DFT results

La2ZnAl3 [Fmmm] by r2SCAN meta-GGA => average net Bader charge per La atom 1.31 e, average net Bader charge per Zn atom -1.02 e, average net Bader charge per Al atom -0.53 e
Ba2NiZrS5 [Cmc21] by r²SCAN+rVV10 => average net Bader charge per Ba atom 1.48 e, average net Bader charge per Ni atom 0.75 e, average net Bader charge per Zr atom 2.19 e, average net Bader charge per S atom -1.18 e
Mg2Co5GaSi2 [P4/mbm] by r2SCAN meta-GGA => average net Bader charge per Mg atom 1.62 e, average net Bader charge per Co atom -0.72 e, average net Bader charge per Ga atom 0.06 e, average net Bader charge per Si atom 0.15 e
YPd5Sn [P4/mmm] by r2SCAN meta-GGA => average net Bader charge per Y atom 1.74 e, average net Bader charge per Pd atom -0.50 e, average net Bader charge per Sn atom 0.76 e
Mg2CuGe [P21/m] by r2SCAN meta-GGA => average net Bader charge per Mg atom 1.55 e, average net Bader charge per Cu atom -1.38 e, average net Bader charge per Ge atom -1.71 e
Rb4PdP2Se8 [P-1] by r²SCAN+rVV10 => average net Bader charge per Rb atom 0.82 e, average net Bader charge per Pd atom 0.17 e, average net Bader charge per P atom 0.54 e, average net Bader charge per Se atom -0.56 e
Na2ZrTe2Se [C2/m] by r²SCAN+rVV10 => average net Bader charge per Na atom 0.85 e, average net Bader charge per Zr atom 1.95 e, average net Bader charge per Te atom -1.19 e, average net Bader charge per Se atom -1.27 e
CaPtBi2 [P4/nmm] by r²SCAN+rVV10 => average net Bader charge per Ca atom 1.39 e, average net Bader charge per Pt atom -1.00 e, average net Bader charge per Bi atom -0.19 e
Ca2Y3NpN6 [C2/m] by r2SCAN meta-GGA => average net Bader charge per Ca atom 1.45 e, average net Bader charge per Y atom 1.97 e, average net Bader charge per Np atom 2.17 e, average net Bader charge per N atom -1.83 e
SmRh3C [Pm-3m] by r2SCAN meta-GGA => average net Bader charge per Sm atom 1.58 e, average net Bader charge per Rh atom -0.26 e, average net Bader charge per C atom -0.80 e
Ca2Ru5Ga9 [I4/mmm] by r2SCAN meta-GGA => average net Bader charge per Ca atom 1.32 e, average net Bader charge per Ru atom -0.73 e, average net Bader charge per Ga atom 0.11 e
Na3GdI3Br3 [R3] by r²SCAN+rVV10 => average net Bader charge per Na atom 0.87 e, average net Bader charge per Gd atom 1.96 e, average net Bader charge per I atom -0.74 e, average net Bader charge per Br atom -0.79 e